Simulation summary

When Ti<sub>2</sub>NbMn<sub>3</sub> (P4/mmm, No. 123) is calculated with r²SCAN, the cohesive energy per atom is 4.33 eV per atom, the density of states at the Fermi level is 0.64 per eV per atom, the bare Sommerfeld coefficient is 9.12 mJ/(mol K²) and the ρ is 7.01 g cm⁻³. When niobium(II) sulfide (NbS) (P-6m2, No. 187) (+0.75% uniaxial strain parallel to [1-100]) is calculated with PBEsol+DMFT, the electronic specific-heat coefficient γ is 3.726 mJ/(mol K²). When LaScSi (P4/nmm, No. 129) is calculated with r²SCAN, the E<sub>hull</sub> is 0.0 meV atom⁻¹, the cohesive energy per atom is 4.91 eV per atom, the density of states at the Fermi level is 0.60 per eV per atom, the bare Sommerfeld coefficient is 4.20 mJ/(mol K²) and the ρ is 4.59 g cm⁻³. When LaIrIn<sub>4</sub> (Pmma, No. 51) is calculated with r²SCAN, the E<sub>hull</sub> is 30 meV atom⁻¹, the cohesive energy per atom is 3.99 eV per atom, the density of states at the Fermi level is 0.26 per eV per atom, the bare Sommerfeld coefficient is 3.72 mJ/(mol K²), the ρ is 9.27 g cm⁻³ and the formation enthalpy with spin-orbit coupling is -0.541 eV per atom. When AgAu<sub>3</sub>InGa (P2<sub>1</sub>/m, No. 11) is calculated with r²SCAN, the E<sub>hull</sub> is 74 meV atom⁻¹, the cohesive energy per atom is 3.18 eV per atom, the density of states at the Fermi level is 0.26 per eV per atom, the bare Sommerfeld coefficient is 3.60 mJ/(mol K²), the ρ is 13.4 g cm⁻³ and the formation enthalpy with spin-orbit coupling is -0.120 eV per atom. We ran r²SCAN on ordered RhSn<sub>0.5</sub>Ge<sub>0.5</sub> (Pmmn, No. 59) and found that its E<sub>hull</sub> is 10 meV atom⁻¹, its cohesive energy per atom is 5.05 eV per atom, its density of states at the Fermi level is 0.29 per eV per atom, its bare Sommerfeld coefficient is 1.36 mJ/(mol K²), its ρ is 9.60 g cm⁻³ and its formation enthalpy with spin-orbit coupling is -0.538 eV per atom. We ran r²SCAN on Cs<sub>3</sub>K<sub>2</sub>UO<sub>6</sub> (C2/m, No. 12) and found that its E<sub>hull</sub> is 59 meV atom⁻¹, its cohesive energy per atom is 4.36 eV per atom, its density of states at the Fermi level is 0.30 per eV per atom, its bare Sommerfeld coefficient is 8.4 mJ/(mol K²), its ρ is 5.29 g cm⁻³ and its formation enthalpy with spin-orbit coupling is -2.212 eV per atom. When TaNTe (R-3m, No. 166) is calculated with r2SCAN+rVV10, the E<sub>hull</sub> is 49 meV atom⁻¹, the cohesive energy per atom is 6.12 eV per atom, the density of states at the Fermi level is 0.27 per eV per atom, the bare Sommerfeld coefficient is 1.89 mJ/(mol K²), the ρ is 9.54 g cm⁻³ and the formation enthalpy with spin-orbit coupling is -0.899 eV per atom. When Ti6IrTe2 (P-62m) is calculated with r²SCAN, the E<sub>hull</sub> is 73 meV atom⁻¹, the cohesive energy per atom is 5.01 eV per atom, the density of states at the Fermi level is 0.76 per eV per atom, the bare Sommerfeld coefficient is 16.20 mJ/(mol K²), the ρ is 7.56 g cm⁻³ and the formation enthalpy with spin-orbit coupling is -0.591 eV per atom. We ran r²SCAN on Ba2CaSn6 (P-3m1) and found that its E<sub>hull</sub> is 106 meV atom⁻¹, its cohesive energy per atom is 3.40 eV per atom, its density of states at the Fermi level is 0.51 per eV per atom, its bare Sommerfeld coefficient is 10.80 mJ/(mol K²), its ρ is 5.87 g cm⁻³ and its formation enthalpy with spin-orbit coupling is -0.543 eV per atom. When MgPd<sub>5</sub>S (P4/mmm, No. 123) is calculated with r²SCAN, the E<sub>hull</sub> is 30 meV atom⁻¹, the cohesive energy per atom is 4.04 eV per atom, the density of states at the Fermi level is 0.35 per eV per atom, the bare Sommerfeld coefficient is 5.81 mJ/(mol K²) and the ρ is 9.16 g cm⁻³. When Rb2Ba2Mg7Ga4F24 (P-3m1) is calculated with r2SCAN+rVV10, quasi-harmonic to first order, at constant pressure, with the electrons' part, if any, the C<sub>P</sub> (r²SCAN, T = 300 K) is 858 J/(mol K). When TiFeAs (P-62m, No. 189) is calculated with PBEsol+DMFT, the electronic specific-heat coefficient γ is 12.942 mJ/(mol K²). We ran r²SCAN on weberite-type Gd<sub>3</sub>NbO<sub>7</sub> (C222<sub>1</sub>, No. 20) and found that its C<sub>v</sub>(50 K) is 43 J/(mol K), its C<sub>v</sub>(100 K) is 102 J/(mol K), its C<sub>v</sub>(200 K) is 183 J/(mol K), its C<sub>v</sub>(298 K) is 221 J/(mol K), its C<sub>v</sub>(600 K) is 258 J/(mol K) and its C<sub>v</sub>(1000 K) is 268 J/(mol K). When manganese tetraboride (MnB4) (Pnnm, No. 58) is calculated with r²SCAN, the vibrational entropy at 50 K is 0.5 J/(mol K), the vibrational entropy at 100 K is 3.0 J/(mol K), the vibrational entropy at 200 K is 19.5 J/(mol K), the vibrational entropy at 298 K is 41.5 J/(mol K), the vibrational entropy at 600 K is 103.5 J/(mol K) and the vibrational entropy at 1000 K is 161.0 J/(mol K). When Bi2ZnNiO6 (P21/c) is calculated with r2SCAN+U, the E<sub>hull</sub> is 89 meV atom⁻¹, the density of states at the Fermi level is 0.08 per eV per atom, the bare Sommerfeld coefficient is 1.9 mJ/(mol K²), the ρ is 8.91 g cm⁻³ and the formation enthalpy with spin-orbit coupling is -1.125 eV per atom. When Hg<sub>3</sub>VS<sub>2</sub>F<sub>6</sub> (C2/m, No. 12) is calculated with r2SCAN+U+rVV10, the C<sub>v</sub>(50 K) is 89 J/(mol K), the C<sub>v</sub>(100 K) is 152 J/(mol K), the C<sub>v</sub>(200 K) is 228 J/(mol K), the C<sub>v</sub>(298 K) is 259 J/(mol K), the C<sub>v</sub>(600 K) is 288 J/(mol K) and the C<sub>v</sub>(1000 K) is 295 J/(mol K). When a (100)-oriented ErNi2Ge2 surface (I4/mmm, tetragonal) (4.0 Å thick film) is calculated with PBEsol+DMFT, the electronic specific-heat coefficient γ is 10.620 mJ/(mol K²). When Ti<sub>2</sub>Ta<sub>2</sub>Zn (Fmmm, No. 69) is calculated with r²SCAN, the E<sub>hull</sub> is 64 meV atom⁻¹, the cohesive energy per atom is 5.40 eV per atom, the density of states at the Fermi level is 0.92 per eV per atom, the bare Sommerfeld coefficient is 10.85 mJ/(mol K²), the ρ is 10.24 g cm⁻³ and the formation enthalpy with spin-orbit coupling is -0.049 eV per atom. We ran r²SCAN on Y<sub>2</sub>NbRu<sub>5</sub>B<sub>2</sub> (P4/mbm, No. 127) and found that its E<sub>hull</sub> is 0.0 meV atom⁻¹, its cohesive energy per atom is 6.36 eV per atom, its density of states at the Fermi level is 0.56 per eV per atom, its bare Sommerfeld coefficient is 13.2 mJ/(mol K²) and its ρ is 9.18 g cm⁻³. When MgB<sub>9</sub>N (R-3m, No. 166) (element: Mg) is calculated with r2SCAN, harmonic, at constant volume, the lattice specific heat at 298 K in the harmonic approximation (r2SCAN) is 125 J/(mol K). We ran r²SCAN on CaCuAs (P63/mmc) and found that its vibrational entropy at 50 K is 9.3 J/(mol K), its vibrational entropy at 100 K is 34.5 J/(mol K), its vibrational entropy at 200 K is 75.9 J/(mol K), its vibrational entropy at 298 K is 103.5 J/(mol K), its vibrational entropy at 600 K is 154.5 J/(mol K) and its vibrational entropy at 1000 K is 192.3 J/(mol K). We ran r2SCAN+U on Sr3LaFe4O12 (Im-3m) and found that its E<sub>hull</sub> is 0.0 meV atom⁻¹, its density of states at the Fermi level is 0.12 per eV per atom, its bare Sommerfeld coefficient is 5.6 mJ/(mol K²) and its ρ is 5.85 g cm⁻³. When Sc<sub>5</sub>NiTe<sub>2</sub> (Pbam, No. 55) is calculated with r²SCAN, the E<sub>hull</sub> is 80 meV atom⁻¹, the cohesive energy per atom is 4.41 eV per atom, the density of states at the Fermi level is 0.83 per eV per atom, the bare Sommerfeld coefficient is 15.68 mJ/(mol K²), the ρ is 5.09 g cm⁻³ and the formation enthalpy with spin-orbit coupling is -0.740 eV per atom.